DFT results

## TiCoIrSn (space group I-4m2, #119)
PBEsol+DMFT results
γ_el: 8.260 mJ/(mol K²)

## YCu6O8 (space group Fm-3m, #225)
r2SCAN results
E_above_hull: 57 meV/atom
cohesive energy E_c: 4.59 eV atom⁻¹
total DOS at the Fermi energy: 0.09 per eV per atom
bare Sommerfeld coefficient: 3.0 mJ/(mol K²)
density ρ: 5.06 g/cm^3

## La3Pd4Zn4 (space group Immm, #71)
r2SCAN, harmonic, at constant volume results
constant-volume heat capacity at 298 K (r2SCAN, harmonic approximation): 267 J/(mol K)

## Y3MgPd4 (space group P4/mmm, #123)
r2SCAN results
E_above_hull: 44 meV/atom
cohesive energy E_c: 4.63 eV atom⁻¹
total DOS at the Fermi energy: 0.48 per eV per atom
bare Sommerfeld coefficient: 8.96 mJ/(mol K²)
density ρ: 7.37 g/cm^3